First-principles data

| compound | space group | theory | wire grid polarizer contrast ratio at 248 nm [dB] | wire-grid transmittance T at λ = 248 nm [%] |
|---|---|---|---|---|
| LaPd2O4 | I41/a | Meep, on r2SCAN | 19.6 | 51 |
| VTi2O4 | C2/m | Meep, on r2SCAN+U with the gap of HSE06 | 9.0 | 70 |